DFT results

At the HSE06 level, monoclinic CsBa2La4Al3Ti2Ta2O22 [P21/c] shows a computed energy gap of 2.71 eV.